Calculated properties

Task: estimate the vdW-DF3-opt1 result for RbCs2As [Fm-3m].
Answer: unit cell volume (Z = 4) 629.8 Å³ and volume per atom 39.36 Å³

Q: What does DFT-r2SCAN give for dicalcium stannide (Ca2Sn) [#194]?
A: The unit cell volume is 180.1 Å³ and the number of atoms in the cell is 6.

Q: What does DFT-HSE06 give for ZrOsGa [P-62m]?
A: The unit cell volume (9 atoms) is 147.1 Å³ and the volume per atom is 16.34 Å³.

Task: estimate the DFT (LDA) result for Cd3Se2Te [#164].
Answer: unit cell volume 137.4 Å³ and number of formula units Z 1

Task: estimate the r2SCAN+U result for potassium manganate(VI) (K2MnO4) [#12].
Answer: unit cell volume (28 atoms) 462.8 Å³

Q: What does DFT-PBEsol give for TiFe2 [#12] (remark: not the ground state)?
A: The unit cell volume (Z = 2) is 72.00 Å³.

Task: estimate the rev-vdW-DF2 result for GeBiSb3Se7 [#156].
Answer: unit cell volume (Z = 1) 320.6 Å³

Task: estimate the r2SCAN+D3(BJ)+SOC result for Ag2CdSiS4 [#31].
Answer: unit cell volume 349.0 Å³, number of atoms in the cell 16 and volume per atom 21.81 Å³

Q: What does DFT-r2SCAN give for Mo2WAl3O12 [#12]?
A: The unit cell volume is 360.0 Å³, the number of atoms in the cell is 36 and the volume per atom is 10.00 Å³.

Q: What does SevenNet-l3i5 (machine-learned potential) give for Mn2OSe [#166]?
A: The unit cell volume (hexagonal axes) is 180.3 Å³, the number of formula units Z is 3 and the volume per atom is 15.03 Å³.

Q: What does DFT-PBEsol give for CsTaSe3 [#186]?
A: The unit cell volume (10 atoms) is 294.2 Å³.

Q: What does DFT-r2SCAN give for Sc5NiRh4 [P4/mmm]?
A: The unit cell volume is 163.6 Å³ and the number of formula units Z is 1.

Task: estimate the r2SCAN+D4 result for (C2H4O)(Br2) [#63].
Answer: unit cell volume (36 atoms) 550.4 Å³

Q: What does revPBE+D3 give for RTA (RbTiO(AsO4)) [#33]?
A: The unit cell volume (Z = 8) is 971.5 Å³ and the volume per atom is 15.18 Å³.

Q: What does DFT-r2SCAN give for RbAg2F4 [#70]?
A: The unit cell volume (56 atoms) is 984.5 Å³.

Q: What does DFT-PBEsol give for In6GaPAs6 [R3m]?
A: The unit cell volume (hexagonal axes) is 1136 Å³ and the number of atoms in the cell is 42.